Computed values

K4Li3Be3(BF4)F12 (space group P1)
functional: PBEsol
total spin moment: 0.00 μB/formula unit

monoclinic Ga2InZnAs3Te (space group Pc)
functional: r2SCAN+rVV10
total spin moment: 0.00 μB/formula unit

tetragonal Co6FeMn (space group P4/mmm)
functional: WC
total spin moment: 13.17 μB/formula unit

orthorhombic AgSH (space group Fdd2)
functional: r2SCAN
total spin moment: 0.00 μB/formula unit